DFT results

When BaS [P63/mmc] (temperature: 300) is calculated with Boltzmann equation in PET-MAD, on a structure that the potential relaxed and DFT didn't, the mean lattice thermal conductivity at 300 K by the Boltzmann equation in a learned potential is 3.63 W/(m K), the lattice thermal conductivity in its best direction at 300 K by the Boltzmann equation in a learned potential is 4.41 W/(m K), the lattice thermal conductivity in its worst direction at 300 K by the Boltzmann equation in a learned potential is 3.24 W/(m K), the ratio of the best direction's lattice thermal conductivity to the worst's at 300 K by the Boltzmann equation in a learned potential is 1.36, the mean lattice thermal conductivity with one isotope of each element at 300 K by the Boltzmann equation in a learned potential is 3.64 W/(m K) and the mean width of the phonons, as a share of their frequency, at 300 K by the Boltzmann equation in a learned potential is 3.52 %. When Na$_{2}$TlBO$_{3}$ [Pmmn] is calculated with DFT-r2SCAN, the formation energy is -1.91 eV per atom. When L21 SnPd2Tm is calculated with DFT-r2SCAN, the bulk modulus is 126 GPa. When Na3In2(PO4)3 [C2/c] is calculated with DFT-r2SCAN, the shear modulus is 46.1 GPa, the Young's modulus is 118 GPa, the Poisson ratio is 0.28, the density is 4.04 g/cm³, the hydrostatic bulk modulus is 88.0 GPa and the universal anisotropy index is 0.39. Measurements on it find a density of 4.048 g/cm³ (monoclinic, X-ray density). We ran DFT-r2SCAN on GaHfSe [P4/nmm] and found that its reflectance (450 nm) is 35 %, its reflectance (550 nm) is 35 %, its reflectance (633 nm) is 41 % and its reflectance (650 nm) is 41 %. We ran DFT-r2SCAN on SrBPO5 [P3121] and found that its bulk over shear modulus is 1.64, its longitudinal sound speed is 6.89 km/s, its transverse sound speed is 4.00 km/s, its mean sound speed is 4.44 km/s, its Debye temperature is 584 K and its minimum lattice thermal conductivity is 1.6 W/(m K). We ran r²SCAN+rVV10 on CaCeBi [I4/mmm] and found that its magnetisation is 0.22 T. When AuAg4 [I4/mmm] is calculated with EAM (force field), the elastic constant C44 is 47.11 GPa, the Poisson's ratio (Hill average) is 0.368, the longitudinal speed of sound in a polycrystal is 3.514 km/s, the transverse speed of sound in a polycrystal is 1.608 km/s and the elastic Debye temperature is 210.0 K. When Sb$_{2}$Te$_{5}$ [C2/m] is calculated with HSE06 with spin–orbit coupling, the undoped Seebeck coefficient with scattering by density of states (600 K) is -291 μV/K and the undoped Seebeck coefficient with scattering by density of states (900 K) is -190 μV/K. When Cs4CaHg3F12 [Im-3m] is calculated with DFT-r2SCAN, the electron effective mass is 0.54 electron masses. When Ba$_{3}$MnPaS$_{6}$ [R$\bar{3}$c] is calculated with r²SCAN+rVV10, the energy above hull is 0.0 meV/atom, the cohesive energy is 5.36 eV/atom, the density is 5.14 g/cm³ and the formation energy with spin-orbit coupling is -2.121 eV/atom. We ran DFT-r2SCAN on aluminum phosphide (AlP) [P4$_{2}$/mnm] and found that its volume is 21.5 Å³ per atom. We ran r²SCAN+rVV10 on In2CrTe4 [P-3m1] and found that its electrons per atom (filled shells, In 5s) is 1.2, its band centre from the Fermi level (filled shells, In 5s) is -6.97 eV, its electrons per atom (filled shells, In 5p) is 1.7, its electrons per atom (filled shells, Cr 3d) is 4.8, its band centre from the Fermi level (filled shells, Cr 3d) is -2.24 eV and its electrons per atom (filled shells, Te 5s) is 1.7. When Ti$_{4}$Ga$_{3}$Hg [I4/mmm] is calculated with DFT-HSE06, the density of states within about 0.2 eV of the Fermi level is 0.480 states/eV per atom. When a tellurium atom occupying a selenium lattice site (site 4 of 4) in ordered Hf$_{0.5}$Zr$_{0.5}$SSe [P3m1] (substitution level 1/16) is calculated with HISS, the calculated widest gap near the Fermi level is 1.161 eV and the calculated gap between filled and empty levels is 1.161 eV. We ran DFT-r2SCAN on Ca$_{2}$RuN$_{3}$ [Cmce] and found that its mean Bader basin volume (Ca) is 12.7 Å³, its mean Bader basin volume (Ru) is 13.4 Å³ and its mean Bader basin volume (N) is 16.1 Å³.